Simulation summary

tetragonal barium tantalum oxide Ba2TaO4 [I4/mmm, No. 139] by OFR2 -> E_form -2.9 eV per atom
cubic VIr7 intermetallic [Fm-3m, No. 225] by r2SCAN -> G 239 GPa, Young's modulus of elasticity 586 GPa, Poisson's ratio σ 0.23, ρ_calc 20.6 g/cm³, hydrostatic bulk modulus 356 GPa, Ranganathan–Ostoja-Starzewski anisotropy index 0.25
orthorhombic WRh intermetallic [Pmma, No. 51] by PBEsol -> wavenumber of the lowest-lying optical phonon at the Brillouin zone centre (negative if imaginary) 88.91 cm-1, electron-phonon coupling parameter 0.486, electronic mean free path at T = 300 K 7.061 nm
tetragonal Ti2Pt9Cu intermetallic [P4/mmm, No. 123] by r2SCAN -> total DOS at the Fermi energy calculated with SOC 0.80 per eV per atom, cohesion energy calculated with SO coupling 5.63 eV per atom
monoclinic Ba2TeO5 [C2/c, No. 15], electrons by r2SCAN+SOC -> Seebeck coefficient S at T = 600 K and doping concentration 1e+18 cm⁻³ -516 uV/K, Seebeck coefficient S at T = 600 K and doping concentration 1e+19 cm⁻³ -320 uV/K, Seebeck coefficient S at T = 600 K and doping concentration 1e+20 cm⁻³ -143 uV/K, Seebeck coefficient S at T = 600 K and doping concentration 1e+21 cm⁻³ -42 uV/K
tetragonal yttrium cobalt tin germanide YCo4Sn2Ge4 [I-42m, No. 121] by r2SCAN -> imaginary part of the interband dielectric function at 3 eV 17, imaginary part of the interband dielectric function at 5 eV 13
monoclinic TlNb(PO4)2 [C2/m, No. 12] by r2SCAN -> minimum P–O interatomic distance 1.48 Å, minimum Nb–O interatomic distance 1.94 Å, minimum Tl–O interatomic distance 2.97 Å
monoclinic Y4CSe [P2/m, No. 10] by r2SCAN -> magnetization M 0.0 Bohr magnetons per atom
monoclinic barium protactinium vanadium oxide Ba3PaV2O9 [Cm, No. 8] by r2SCAN+U -> E_hull 20 meV/atom, ρ_calc 7.04 g/cm³, spin-orbit-corrected formation energy per atom -3.230 eV per atom
hexagonal bismuth indium oxide BiInO2 [P63/mmc, No. 194] by r2SCAN -> worst-axis ρ0λ 71.2 ×10⁻¹⁶ Ω m²
SrNiF6 [R-3] by HSE06 -> computed direct gap Eg,dir 4.414 eV
orthorhombic ordered Ba1.5Ca0.5Sn [Ibam, No. 72] by r2SCAN -> bulk/shear modulus ratio 1.65, longitudinal elastic wave velocity (vl) 2.84 km s⁻¹, transverse acoustic velocity 1.64 km s⁻¹, vm 1.82 km s⁻¹, TD 155 K, κph,min 0.28 W m-1 K-1
hexagonal tungsten molybdenum selenide WMo2Se6(0001) surface [P-6m2, No. 187], Se termination above Mo, Se and Se by r2SCAN+rVV10 -> outward relaxation of surface Se atoms relative to the slab center 0.00 Å
tetragonal nickel copper silicide Ni4Cu3Si [I4/mmm, No. 139] by r2SCAN -> G 69 GPa, Young's modulus of elasticity 186 GPa
monoclinic ordered HgTeSe1.5S0.5 [Cm, No. 8], +0.75% biaxial strain in the (001) plane by HSE06+D3(BJ) -> mean atomic volume 26 Å^3/atom
trigonal Zr3C2N [P-3m1, No. 164] by r2SCAN -> ρab (phonon-limited, 300 K) 10.56 μΩ-cm, phonon-limited resistivity along the c axis at 300 K 18.02 μΩ-cm, electron-phonon coupling parameter 0.312, electronic mean free path at T = 300 K 13.95 nm
tetragonal Cu3Al intermetallic [I4/mmm, No. 139] by r2SCAN -> ratio of absorption cross-section to particle volume for a small sphere suspended in water at wavelengths of 400 to 700 nm 23 μm²/μm³, ratio of absorption cross-section to particle volume for a small sphere suspended in water at wavelengths of 700 to 1350 nm 1.2 μm²/μm³
T1-Mo5Si3 by r2SCAN with the coupling to phonons -> linear specific heat coefficient γel (r2SCAN, incl. any SOC correction) 13.48 mJ/(mol K²)
monoclinic calcium bismuth copper sulfide CaBiCuS3 [P21/m, No. 11] by r2SCAN -> mean on-site interatomic force constant (IFC) for Ca 55 N/m, mean on-site interatomic force constant (IFC) for Bi 97 N/m, mean on-site interatomic force constant (IFC) for Cu 47 N/m, mean on-site interatomic force constant (IFC) for S 84 N/m
SrS(100) on top of MgSiAs2(001), coincidence cell 2 by r2SCAN+rVV10 -> work of separation W_sep 0.646 J m⁻², minimum atom–atom distance between film and substrate 2.59 Å, interfacial dipole shift -2.31 eV
ScS(100) on top of BaB2Se6(001) by r2SCAN+rVV10 -> minimum atom–atom distance between film and substrate 2.65 Å, interfacial dipole shift -1.72 eV
Ge/Si0.34375Ge0.65625 on Ge0.875Sn0.125(110) by HSE06+SOC -> electron barrier from Ge into Si0.34375Ge0.65625 0.0133 eV, hole barrier from Ge into Si0.34375Ge0.65625 0.171 eV, computed Eg(Ge) 0.335 eV, computed Eg(Si0.34375Ge0.65625) 0.519 eV
C16H4AgCl4N8 [I41/a] by r2SCAN+rVV10 -> principal EFG component Vzz at the Cl site 36.8 ×10²¹ V/m², ηQ(Cl) 0.22, magnitude of CQ(Cl) 72.7 MHz, highest Cl NQR frequency 36.6 MHz
B20 CoSi [P213, No. 198] by r2SCAN+rVV10 -> E_coh 5.41 eV per atom